Computed values

Calculations on ordered Ga0.75Al0.25P0.5As0.5 [No. 6] with PBEsol yield a volume of the unit cell of 171.3 Å³, a number of atoms in the cell of 8 and a volume per atom of 21.41 Å³.
Calculations on AgNbO3 [No. 26] with r²SCAN yield a volume of the unit cell of 245.8 Å³, a number of formula units Z of 4 and a volume per atom of 12.29 Å³.
With PBE, we obtain for TaNbAsSb [No. 7] a volume of the unit cell of 156.9 Å³ and a number of formula units Z of 2.
With r²SCAN, we obtain for Ba3MoOSe4 [No. 2] a volume of the unit cell (Z = 8) of 2147 Å³.